Calculated properties

rhombohedral Hf1 In2 Mg1 O6 in R3, at 600 kelvin; r2SCAN; frequency below which heat is carried (50%): 56 cm-1; frequency below which heat is carried (90%): 129 cm-1
Sr4CuZnW2O12 in P4/m; r²SCAN+U; Neel temperature: 22 K; mean field temperature: 50 K; Curie Weiss temperature: -58 K; magnon bandwidth: 28 meV; fastest magnon speed: 23 km/s
monoclinic Ba1 Ga2 O8 Si2 in C2/c; r2SCAN; distance to the next valence band: 0.00 eV
MgIn2SnAs4 in I-42m, Co on Sn's site; r²SCAN+rVV10, against HSE06's band edges; defect's donor level, below the conduction-band bottom: 0.79 eV; defect's acceptor level, above the valence-band top: 0.36 eV; defect's deepest level, from the nearer band edge: 0.36 eV; peak of the defect's emission: 0.42 eV; defect's classical barrier to capture: 0.33 eV